Ga₂Si₂S₃O₃ [P1, no. 1] by r2SCAN → volume of the unit cell 162.1 Å³, number of formula units Z 1